Q: What does r2SCAN give for the (110) facet of YRhP [P2<sub>1</sub>3, No. 198]?
A: The adsorption energy of intact CH<sub>4</sub> (r²SCAN) is -0.29 eV and the final-state energy for CH<sub>4</sub> dissociation onto adjacent sites (r2SCAN) is -0.12 eV.